Simulation summary

r²SCAN gives Sn3Pd4RhSr2 in #115 a formation energy relative to the convex hull of 108 meV per atom, a crystal binding energy relative to isolated atoms of 4.12 eV atom⁻¹, a density of states at the Fermi level of 0.74 per eV per atom, a bare electronic specific heat coefficient γ of 17.5 mJ/(mol K²), a crystal density of 8.01 g cm⁻³ and a formation energy per atom including spin-orbit coupling of -0.594 eV atom⁻¹.